Simulation summary

AlRu3Si2 (P4/mmm) | r²SCAN (remark: metallic, and in good metals electrons carry most of the heat) | bulk-to-shear modulus ratio 2.18 | longitudinal speed of sound 7.02 km/s | shear sound velocity 3.75 km/s | average sound velocity 4.19 km/s | T_Debye 536 K | glass limit of κ_lat 1.5 W m⁻¹ K⁻¹
PrCdGa (P-62m) | r²SCAN (remark: metallic, and in good metals electrons carry most of the heat) | bulk-to-shear modulus ratio 1.54 | longitudinal speed of sound 4.08 km/s | shear sound velocity 2.41 km/s | average sound velocity 2.67 km/s | T_Debye 275 K | glass limit of κ_lat 0.59 W m⁻¹ K⁻¹
GaAu2Sr2 (C2/c) | r²SCAN (remark: metallic, and in good metals electrons carry most of the heat) | bulk-to-shear modulus ratio 2.95 | longitudinal speed of sound 2.93 km/s | shear sound velocity 1.41 km/s | average sound velocity 1.59 km/s | T_Debye 160 K | glass limit of κ_lat 0.37 W m⁻¹ K⁻¹
Ho6Ni2Sn (Immm) | r²SCAN (remark: metallic, and in good metals electrons carry most of the heat) | bulk-to-shear modulus ratio 2.33 | longitudinal speed of sound 3.28 km/s | shear sound velocity 1.71 km/s | average sound velocity 1.92 km/s | T_Debye 196 K | glass limit of κ_lat 0.44 W m⁻¹ K⁻¹
In3Pt2RhLa3 (P-62m) | r²SCAN (remark: metallic, and in good metals electrons carry most of the heat) | bulk-to-shear modulus ratio 3.09 | longitudinal speed of sound 3.67 km/s | shear sound velocity 1.74 km/s | average sound velocity 1.96 km/s | T_Debye 203 K | glass limit of κ_lat 0.48 W m⁻¹ K⁻¹
GaNiZr (P-62m) | r²SCAN (remark: metallic, and in good metals electrons carry most of the heat) | bulk-to-shear modulus ratio 1.83 | longitudinal speed of sound 5.83 km/s | shear sound velocity 3.27 km/s | average sound velocity 3.64 km/s | T_Debye 435 K | glass limit of κ_lat 1.1 W m⁻¹ K⁻¹
MnMgAg2O4 (P2/m) | r²SCAN+U | bulk-to-shear modulus ratio 2.99 | longitudinal speed of sound 5.73 km/s | shear sound velocity 2.75 km/s | average sound velocity 3.10 km/s | T_Debye 404 K | glass limit of κ_lat 1.2 W m⁻¹ K⁻¹
Al5Pd2La (Immm) | r²SCAN (remark: metallic, and in good metals electrons carry most of the heat) | bulk-to-shear modulus ratio 1.86 | longitudinal speed of sound 5.66 km/s | shear sound velocity 3.17 km/s | average sound velocity 3.52 km/s | T_Debye 396 K | glass limit of κ_lat 0.95 W m⁻¹ K⁻¹
AlCu (Pmmn) | r²SCAN (remark: metallic, and in good metals electrons carry most of the heat) | bulk-to-shear modulus ratio 1.65 | longitudinal speed of sound 6.34 km/s | shear sound velocity 3.67 km/s | average sound velocity 4.07 km/s | T_Debye 513 K | glass limit of κ_lat 1.4 W m⁻¹ K⁻¹
Zn6Ba2Ge3 (P-62m) | r²SCAN (remark: metallic, and in good metals electrons carry most of the heat) | bulk-to-shear modulus ratio 1.63 | longitudinal speed of sound 3.98 km/s | shear sound velocity 2.31 km/s | average sound velocity 2.56 km/s | T_Debye 275 K | glass limit of κ_lat 0.62 W m⁻¹ K⁻¹
Hf2Y2O7 pyrochlore | r²SCAN | bulk-to-shear modulus ratio 1.77 | longitudinal speed of sound 6.52 km/s | shear sound velocity 3.70 km/s | average sound velocity 4.12 km/s | T_Debye 521 K | glass limit of κ_lat 1.4 W m⁻¹ K⁻¹
Ca9Al4 (I4/m) | r²SCAN (remark: metallic, and in good metals electrons carry most of the heat) | bulk-to-shear modulus ratio 2.05 | longitudinal speed of sound 5.01 km/s | shear sound velocity 2.73 km/s | average sound velocity 3.04 km/s | T_Debye 287 K | glass limit of κ_lat 0.58 W m⁻¹ K⁻¹